DFT results

formula	symmetry	theory	result	experiment
B2BeNa2O5	C2	r2SCAN, of the electrons alone, at long wavelengths	index of refraction 1.512; linear birefringence 0.103	-
tungsten sulfide selenide (WSeS)	R3m	r2SCAN, of the electrons alone	index of refraction 3.358; linear birefringence 1.312	-
NRbSc2Te2	P4/mmm	r2SCAN, of the electrons alone, at long wavelengths	index of refraction 2.891; linear birefringence 0.629	-
BO4V	I-4	r2SCAN, of the electrons alone, at long wavelengths	index of refraction 1.851; linear birefringence 0.011	-
CaSc2O4	Fd-3m	r2SCAN, of the electrons alone, at long wavelengths	index of refraction 1.940; linear birefringence 0.000	-
KScS2	R-3m	r2SCAN, of the electrons alone	index of refraction 2.260	-
CsO6VW	Cm	r2SCAN, of the electrons alone, at long wavelengths	index of refraction 1.907; linear birefringence 0.204	-
Cu3S2Tl	C2/m	r2SCAN, of the electrons alone, at long wavelengths	index of refraction 3.395; linear birefringence 0.218	-
Ba2ZnUO6	Fm-3m	r2SCAN, of the electrons alone, at long wavelengths	index of refraction 2.124; linear birefringence 0.000	-
Ca2SbTe4Tl	Cmmm	LDA, of the electrons alone, at long wavelengths	index of refraction 4.823; linear birefringence 0.444	-
BiRhTe	P2_13	r2SCAN, of the electrons alone, at long wavelengths	index of refraction 5.721; linear birefringence 0.000	-
CeCs2F6	P-3m1	r2SCAN, of the electrons alone, at long wavelengths	index of refraction 1.538; linear birefringence 0.034	-
BKMgO3	P2_13	r2SCAN, of the electrons alone, at long wavelengths	index of refraction 1.540; linear birefringence 0.000	-
Mg4Nb2O9	P-3c1	r2SCAN, of the electrons alone, at long wavelengths	index of refraction 1.949; linear birefringence 0.019	-
NbRu2ScTe2	P-4m2	r2SCAN, of the electrons alone, at long wavelengths	index of refraction 4.098; linear birefringence 0.128	-
yavapaiite-type BaHfO8P2	-	r2SCAN, of the electrons alone, at long wavelengths	index of refraction 1.681; linear birefringence 0.022	-
Na3Cu3O2Te	R-3m	r2SCAN, of the electrons alone, at long wavelengths	index of refraction 2.751; linear birefringence 0.940	-
bismuth orthophosphate (BiPO4)	I4_1/amd	r2SCAN, of the electrons alone, at long wavelengths	index of refraction 1.983; linear birefringence 0.135	-
Ga2O11Si4	P1	r2SCAN, of the electrons alone, at long wavelengths	index of refraction 1.561; linear birefringence 0.040	-
thallous triiodide (TlI3)	C2/m	r2SCAN, of the electrons alone, at long wavelengths	index of refraction 2.937; linear birefringence 2.313	-
plumbous oxide (PbO)	P4/nmm	r2SCAN, of the electrons alone, at long wavelengths	index of refraction 2.358; linear birefringence 0.084	refractive index = 2.66 (litharge, at 589 nm, anisotropic crystal), size of the birefringence = 0.13 (litharge, at 671 nm, ordinary minus extraordinary index, Li light)
rhombohedral potassium metaniobate	-	r2SCAN, of the electrons alone, at long wavelengths	index of refraction 2.208; linear birefringence 0.098	KNbO3 (Amm2): refractive index = 2.2 (single crystal, at 633 nm), size of the birefringence = 0.1478 (single crystal)
NaLiBr2	Pmn21	r2SCAN, of the electrons alone, at long wavelengths	index of refraction 1.588; linear birefringence 0.038	-
AgCs3O	R-3	r2SCAN, of the electrons alone	index of refraction 2.085; linear birefringence 0.001	-
AlF6LiNa2	R-3	r2SCAN, of the electrons alone, at long wavelengths	index of refraction 1.378; linear birefringence 0.001	-
F5HfK	Cmce	r2SCAN, of the electrons alone, at long wavelengths	index of refraction 1.493; linear birefringence 0.025	-
PbF2	Amm2	r2SCAN, of the electrons alone, at long wavelengths	index of refraction 1.873; linear birefringence 0.040	PbF2 (phase not stated): refractive index = 1.7649 (at 600 nm)
B2KNaO4	R32	PBEsol, of the electrons alone, at long wavelengths	index of refraction 1.569; linear birefringence 0.122	-
Ca13Mg8O42Te7	R3	r2SCAN, of the electrons alone, at long wavelengths	index of refraction 1.853; linear birefringence 0.005	-
B2Na3O6Sc	P-1	r2SCAN, of the electrons alone, at long wavelengths	index of refraction 1.685; linear birefringence 0.134	-
O18Pr4Rh5Sc3	P2_1/c	r2SCAN, of the electrons alone, at long wavelengths	index of refraction 2.785; linear birefringence 0.321	-
Ag2F4Zn	I4/mmm	r2SCAN, of the electrons alone, at long wavelengths	index of refraction 1.729; linear birefringence 0.017	-